At the HSE06+SOC level, hole transport in trigonal TiGa₅Y₃O₁₄ (space group P321) shows a peak τ-scaled power factor σS²/τ at 300 K of 9.2 ×10¹⁰ W/(m K² s), a peak τ-scaled power factor σS²/τ at 600 K of 15 ×10¹⁰ W/(m K² s) and a peak τ-scaled power factor σS²/τ at 900 K of 19 ×10¹⁰ W/(m K² s).
According to rVV10, monoclinic SnVZrSe₆ (space group Cm) has an electronic density of states near the Fermi level (within about 0.2 eV) of 0.544 states/eV per atom, a spin polarization near the Fermi level of 53.19 % and a maximum atom-resolved spin moment of 1.130 Bohr magnetons.
At the DFT-r2SCAN level, V2Rh3Pt3 (space group P-6m2) shows an interband part of Im ε(ω) at a photon energy of 3 eV of 24 and an interband part of Im ε(ω) at a photon energy of 5 eV of 7.0.
According to r2SCAN+rVV10 with HSE06 band edges, Te on Sb's site in Sb2S3 (space group C2/m) (site 4i at 0.01 0 0.29, in the growth that favours it most) has a formation energy for EF in the middle of the band gap of 0.74 eV.
According to MACE-MPA-0 (machine-learned potential), monoclinic Cd₂Zn₂Mg₂S₄TeSe (space group Cm) (periodic 2/2 multilayer) has an E_form of -0.84 eV per atom.
At the DFT-r2SCAN level, orthorhombic Cu₃PtPd₄ (space group Pmma) shows a N_4d(EF) of Pd in states/(eV·Pd atom) of 0.80, a N_5d(EF) of Pt in states/(eV·Pt atom) of 1.07 and a N_3d(EF) of Cu in states/(eV·Cu atom) of 0.18.
At the DFT-HSE06 level, orthorhombic NiLaO₃ (space group Pnma) shows a magnitude of the largest Ni magnetic moment within atomic spheres of 1.19 Bohr magnetons.
At the DFT-r2SCAN level, NaBaRh4P4 (space group Cmmm) shows a sodium electric field gradient (Vzz) of -0.23 ×10²¹ V/m², a (Vxx − Vyy)/Vzz at the Na site of 0.79, an absolute value of the nuclear quadrupole coupling constant of sodium of 0.581 MHz, a highest zero-field quadrupole resonance frequency of the Na nuclei of 0.319 MHz, a barium electric field gradient (Vzz) of -6.29 ×10²¹ V/m² and a (Vxx − Vyy)/Vzz at the Ba site of 0.38.
At the r2SCAN+rVV10 with HSE06 band edges level, the In_Sn defect in monoclinic SnAl₄Se₇ (space group Pc) shows a FWHM at 300 K of the luminescence from electron capture by a centre of charge 0 of 0.50 eV.
At the DFT-HSE06 level, orthorhombic SnFe₃Y₃ (space group Cmcm) shows a magnetization M of 0.88 μB per atom.
At the DFT-r2SCAN level, triclinic V₁₅CrSi₈O₅₆ (space group P1) shows a mean atomic volume of 13.5 Å³ per atom.
According to DFT-r2SCAN, monoclinic HgAg₂SiSe₃Te (space group Cm) (+1.5% biaxial strain parallel to (001)) has a calculated band-gap energy of 0.20 eV.
At the r2SCAN+rVV10 with HSE06 band edges level, the Ni_Cd defect in wurtzite CdSe shows a zero-phonon line (ZPL) for electron capture at q = +1 of 1.33 eV, a relaxation energy for electron capture in charge state +1 of 0.23 eV, a mean energy of the phonons coupled to electron capture by a center of charge +1 of 20 meV, a lower bound to the Huang-Rhys S factor for electron capture at a centre in charge state +1 of 11.5, a classical electron capture barrier for charge state +1 of 1.31 eV and a luminescence band maximum for radiative capture of an electron by the defect with charge +1 of 1.10 eV.
At the r2SCAN+U level, tetragonal V₄CaO₉ (space group P4/n) shows a density ρ at T = 300 K of 3.68 g/cc and a static bulk modulus of 51 GPa.
At the DFT-r2SCAN level, monoclinic CuNaPO₄ (space group P2₁/c) shows a magnetization M of 0.00 μB per atom.
According to r2SCAN+rVV10, Au2SbTe2 (space group P-3m1) has an absorption cross section per unit volume of a small sphere in water from 400 to 700 nm of 16 μm²/μm³ and an absorption cross section per unit volume of a small sphere in water from 700 to 1350 nm of 3.6 μm²/μm³.